First-principles data

DFT (PBE) gives OsTa2 in C2/m a volume of the unit cell of 302.4 Å³ and a number of formula units Z of 6.
r2SCAN meta-GGA predicts that In4RhY in Cmcm has a conventional cell volume (Z = 4) of 542.4 Å³.